Simulation summary

tetragonal Ba2RuIrGe2 (space group P-4m2) was studied in r2SCAN+rVV10, where its electrons per atom (filled shells, Ge 4s) equals 1.5, its band centre from the Fermi level (filled shells, Ge 4s) equals -8.95 eV, its electrons per atom (filled shells, Ge 4p) equals 3.2 and its band centre from the Fermi level (filled shells, Ge 4p) equals -3.15 eV.
Within r2SCAN+rVV10 with HSE06 band edges, Pb substituting for Bi (PbBi) in monoclinic Bi2O2Se (space group C2/c) is found to have a transition level above valence band (+1/-1) of 0.76 eV and a transition level below conduction band (+1/-1) of 0.85 eV.
tetragonal Rb2AuO2 (space group I4/mmm) was studied in r2SCAN+rVV10, where its theoretical least direct gap equals 0.37 eV and its theoretical band gap with spin-orbit coupling equals 0.35 eV.
rhombohedral Sr3Rh7B2 (space group R-3m) was studied in DFT (r2SCAN), where its unscreened plasma energy of free electrons equals 3.67 eV, its least unscreened plasma energy over polarisations equals 3.06 eV, its lowest plasmon equals 9.98 eV, its plasmonic quality −ε1/ε2 at 633 nm equals 0.58, its sunlight absorbed by an opaque piece equals 35 % and its daylight through a 10 nm film equals 34 %.
Within r2SCAN+rVV10 with HSE06 band edges, In substituting for Sn (InSn) in rhombohedral PbSnTe2 (space group R3m) is found to have a transition level above valence band (+1/-1) of 0.28 eV and a transition level below conduction band (+1/-1) of 0.25 eV.
Within hybrid DFT (HSE06), C14H9Cu2N5S2 (space group P21) is found to have a theoretical least direct gap of 2.50 eV and a theoretical band gap with spin-orbit coupling of 2.36 eV.
Within r2SCAN+U, triclinic Li3Fe2O5 (space group P-1) is found to have a bulk modulus of 123 GPa.
TiMoCN (space group P4mm) (on the lattice of TiNbCN) was studied in HSEsol+SOC, where its density of states within about 0.2 eV of the Fermi level equals 0.425 states/eV per atom.
Within G0W0 with spin-orbit coupling, rhombohedral Y2(O2)3 (space group R-3c) is found to have a theoretical band gap of 6.40 eV.
Within hybrid DFT (HSE06), Li on Mg's site in chalcopyrite MgSiP2 (space group I-42d) (remark: further charges may be stable) is found to have a transition level above valence band (0/-1) of 0.35 eV and a transition level below conduction band (0/-1) of 1.65 eV.
orthorhombic CsOsWO6 (space group Imma) was studied in DFT (r2SCAN), where its largest spin moment within a sphere equals 1.13 μB, its mean spin splitting in the top 1 eV of filled states equals 0.034 eV, its mean spin splitting in the bottom 1 eV of empty states equals 0.090 eV and its best other order less best altermagnet equals 3.5 meV per magnetic atom.
V3O7 (space group C2/c) was studied in r2SCAN+U, where its bulk modulus equals 83 GPa.